| Crystal | Space group | System | Functional | Result |
|---|---|---|---|---|
| BeZnSn2N4 | I-4 | - | hybrid DFT (HSE06) | calculated direct gap Eg,dir 1.714 eV |
| Zn₂Mg₆Sr | P4/mmm | - | DFT (r2SCAN) | small-sphere absorption in water over the 400–700 nm range 9.1 μm²/μm³; small-sphere absorption in water over the 700–1350 nm range 2.8 μm²/μm³ |
| Zn₂CaF₆ | P3̄1m | - | DFT (r2SCAN) | root-mean-square displacement of Ca along one axis at 298 K 0.092 Å; root-mean-square displacement of Zn along one axis at 298 K 0.094 Å; root-mean-square displacement of F along one axis at 298 K 0.115 Å |
| Y3RhIn3Sn2 | P-62m | - | DFT (r2SCAN) | shear modulus of elasticity 49.4 GPa; elastic modulus (E) 122 GPa; Poisson's ratio 0.24; volumetric mass density 7.31 g/cm^3; bulk modulus of elasticity 78.0 GPa; universal anisotropy index A^U 0.19 |
| Pd3Zn2Al2 | R-3m | (0001) surface, 20.4 Å film | DFT-PBEsol | surface energy γ 1.29 J m⁻² |
| InAuSe₂ | P4̄2₁m | - | r2SCAN+rVV10 | single-crystal elastic constant C11 45.9 GPa; single-crystal elastic constant C12 41.1 GPa; single-crystal elastic constant C13 17.8 GPa; single-crystal elastic constant C33 40.0 GPa; single-crystal elastic constant C44 7.5 GPa; single-crystal elastic constant C66 41.7 GPa |
| NbTi2Si2C5 | P3m1 | neutral C vacancy (next to 3 Nb and 1 Si), 30-atom cell | r2SCAN+SOC | D(E) averaged from about 0.4 eV below to about 0.4 eV above EF 0.320 states/eV per atom |
| Hf2CoPd | C2/m | - | DFT (r2SCAN) | ΔEf -0.53 eV atom⁻¹ |